Calculated properties

| Formula | Symmetry | Case | Functional | Remark | Result | observed |
|---|---|---|---|---|---|---|
| rhombohedral NbTi₂N | R3̄m | - | r²SCAN | - | plasma frequency 4.25 eV; root-mean-square Fermi velocity 3.68 ×10⁵ m/s; bulk resistivity × electron mean free path 10.7 ×10⁻¹⁶ Ω m²; smallest principal plasma frequency 3.63 eV; ω_p,max 4.52 eV; resistivity × MFP along the best axis 9.69 ×10⁻¹⁶ Ω m² | - |
| monoclinic PtIrP | P2₁/c | - | HSE06 | - | calculated band gap with SOC 0.00 eV | - |
| monoclinic WCs₂BrF₆ | C2/m | - | r2SCAN+U | - | magnetization M 0.10 μB/atom | - |
| ScTiAu4Ga2 | P4/mmm | - | r²SCAN | - | EFG V_zz (Sc) -0.05 ×10²¹ V/m²; asymmetry parameter η of the Sc EFG tensor 0.00; Sc quadrupolar coupling constant C_Q (absolute value) 0.245 MHz; highest zero-field quadrupole resonance frequency of the Sc nuclei 0.052 MHz; EFG V_zz (Ti) 0.11 ×10²¹ V/m²; asymmetry parameter η of the Ti EFG tensor 0.00 | - |
| IrPt | P4/nmm | Cu substituting for Ir, 1 in 16 | r2SCAN+SOC | doubtful: the average over energy may be far from the value at the Fermi level itself, and can even change the other way | mean density of states in a window of roughly ±0.4 eV centred on E_F 1.053 states/eV per atom | - |
| ZnMoF6 | C2/m | - | r2SCAN+U+rVV10 shifted to the HSE06 gap | - | calculated offset of the absorption onset above the band gap 0.48 eV; photon energy at which the direct absorption coefficient reaches 10 μm⁻¹ 5.52 eV; coefficient of direct absorption for 589 nm light 0.00 per μm; ideal solar cell efficiency for a 0.5 μm thick absorber with direct absorption only 1.1 % | - |
| monoclinic Sn₄La₃Ca₂ | P2₁/c | - | r²SCAN | - | formation enthalpy -0.81 eV per atom | - |
| Ta3MoCo2 | Fmm2 | - | r²SCAN | - | R at λ = 450 nm 56 %; R at λ = 550 nm 60 %; R at λ = 633 nm 60 %; R at λ = 650 nm 61 % | - |
| orthorhombic Pt₆Co₅Fe | Immm | - | r²SCAN | - | plasma frequency 6.07 eV; root-mean-square Fermi velocity 5.15 ×10⁵ m/s; bulk resistivity × electron mean free path 9.68 ×10⁻¹⁶ Ω m²; smallest principal plasma frequency 5.70 eV; ω_p,max 6.35 eV; resistivity × MFP along the best axis 8.58 ×10⁻¹⁶ Ω m² | - |
| In(101)–LaAlO₃(112̄0) interface | - | - | r2SCAN+rVV10 | this method failed a lab check: a work of adhesion's change between two substrates | work of separation W_sep 0.67 J/m²; work of adhesion (limited to the metal's work of cohesion) 0.67 J/m²; equilibrium wetting angle θ_eq 72 degrees | - |
| monoclinic Sc₂Sr₂O₅ | C2/m | neutral oxygen self-interstitial, 36-atom cell | HSE06 | - | calculated width of the largest electronic gap close to E_F 5.523 eV; calculated occupied-unoccupied gap 5.523 eV | - |
| InAlN2 | R3m | -1.6% biaxial strain in the (10-10) plane | GGA-PBEsol | without LO-TO splitting | highest Γ-point phonon frequency 742 cm-1 | - |
| Zr6RhIn | R-3 | - | r²SCAN | - | C11 158 GPa; C12 48.6 GPa; C13 72.5 GPa; C33 181 GPa; C44 45.5 GPa; C14 11.9 GPa | - |
| AgHg2AlS4 | I-42m | N on S's site, in the growth that favours it most | r2SCAN with HSE06 band edges | - | formation energy at the VBM for charge state +1 3.34 eV; formation energy at the VBM for charge state 0 3.68 eV; formation energy at the VBM for charge state -1 4.22 eV | - |
| trigonal GeIn₄STe₆ | P3̄m1 | on the lattice of GeSc4STe6 | rVV10 | - | lowest optical phonon frequency at Γ (imaginary shown as negative) -64.58 cm-1 | - |
| hexagonal PbBaSe₂ | P6₃/mmc | - | SG4 | - | volume per atom 31.4 Å^3/atom | - |
| C6H24B2CrN2 | C2/c | - | r2SCAN+rVV10 | - | C44 5.0 GPa; C55 5.7 GPa; C66 5.1 GPa; C15 -0.5 GPa; C25 -0.2 GPa; C35 1.5 GPa | - |
| triclinic C₁₁H₁₄Cl₂N₂Sn | P1̄ | - | r2SCAN+rVV10 | - | EFG V_zz (Sn) -49.4 ×10²¹ V/m²; asymmetry parameter η of the Sn EFG tensor 0.07 | - |
| tetragonal CdZn₂BeS₄ | P4̄2m | - | GGA-PBEsol | - | calculated smallest direct gap 2.147 eV | - |
| orthorhombic Ga₂ZnMg | Pnma | - | r²SCAN | - | hyperbolic bandwidth 0.00 eV; average imaginary part of the interband relative permittivity (800–2500 nm) 60 | - |
| hexagonal IrMg₂Ge | P6₃/mmc | - | r²SCAN | - | unscreened Drude plasma energy 5.08 eV; lowest bare plasma energy over all polarisations 1.46 eV; first (lowest) plasmon energy 17.32 eV; solar-weighted absorptance of an optically thick sample 48 %; hyperbolic bandwidth 0.37 eV | - |
| hexagonal ZrS₂ (zirconium(IV) sulfide) | P6₃mc | zirconium vacancy defect, in the growth that favours it most | r2SCAN+rVV10 with HSE06 band edges | - | formation energy for E_F in the middle of the band gap 3.23 eV | - |
| tetragonal AlAgSiTe₄ | I4̄ | - | r2SCAN+rVV10 and r2SCAN | - | electron polaron coupling constant α 0.293; binding energy of the electron polaron 8.6 meV; electron effective mass including polaronic renormalisation 0.48 m_e; hole Fröhlich parameter α_h 0.305; hole-polaron binding energy E_b 9.0 meV; hole-polaron mass m_pol 0.50 m_e | - |
| triclinic C₁₆H₁₆N₂O₂S | P1̄ | - | r2SCAN+rVV10 | - | E_hull 184 meV/atom; cohesion energy 4.98 eV per atom; density 1.43 g/cc | - |
| rhombohedral Ti₃LiCs₂F₁₂ | R3̄m | - | r2SCAN+U | - | conduction-band density-of-states effective mass 11 m_e; effective density of states in the conduction band at 300 K 9.7e+20 cm⁻³; spacing of the two lowest conduction bands in the spin channel of the CBM 0.00 eV; exchange splitting between the conduction band minima of the two spin channels 0.65 eV; m_h* 9.5 m_e; m*_DOS,h 7.6 m_e | - |
| TaRhPtCu | F-43m | - | HISS | without LO-TO splitting | highest Γ-point phonon frequency 201 cm-1 | - |
| triclinic C₁₅H₇NO₃S | P1̄ | - | r2SCAN+rVV10 | - | N 2p PDOS per atom integrated over occupied states 1.8; centroid of the occupied N 2p PDOS (E_VBM = 0) -8.34 eV; S 3p PDOS per atom integrated over occupied states 3.7; centroid of the occupied S 3p PDOS (E_VBM = 0) -3.68 eV | - |
| PtAu | P4/nmm | 4 + 4 superlattice | HSE06 | - | calculated energy gap 0.00 eV | Au0.5Pt0.5 (alloy): band gap = 0 eV (metallic, no gap) |
| AlOCl | Pmmn | - | B3LYP | it relaxed far from the starting structure | calculated E_g (direct) 7.75 eV | - |
| orthorhombic FeMn₂ | Cmcm | - | r²SCAN | - | magnetization M 0.00 μB/atom | - |
| YNi3As2 | P-3m1 | - | r²SCAN | - | Y 4d PDOS per atom integrated over occupied states 2.3; occupied Y 4d band center relative to the Fermi level -3.06 eV; Ni 3d PDOS per atom integrated over occupied states 8.9; occupied Ni 3d band center relative to the Fermi level -2.13 eV; As 4s PDOS per atom integrated over occupied states 1.6; occupied As 4s band center relative to the Fermi level -12.45 eV | - |
| Ti3IrGa2 | C2/c | - | r²SCAN | - | density of electronic states at ε_F 0.70 per eV per atom | - |